| Compound | Symmetry | Method | Plasma frequency [eV] | Rms Fermi velocity [×10⁵ m/s] | Resistivity times mean free path [×10⁻¹⁶ Ω m²] | Lowest plasma frequency [eV] | Highest plasma frequency [eV] | Resistivity times mean free path along best axis [×10⁻¹⁶ Ω m²] |
|---|---|---|---|---|---|---|---|---|
| GaCu2 | Pnma | DFT (r2SCAN) | 8.27 | 11.7 | 8.58 | 8.08 | 8.42 | 8.33 |
| In3Sc4Si | Pmm2 | DFT (r2SCAN) | 3.10 | 3.16 | 17.1 | 2.43 | 4.00 | 10.3 |
| RhInGa3 | P1 | DFT (r2SCAN) | 3.93 | 6.26 | 20.9 | 2.72 | 4.93 | 14.5 |
| GaRh2Sc3 | P4/mmm | DFT (r2SCAN) | 4.24 | 5.43 | 15.6 | 3.90 | 4.40 | 14.1 |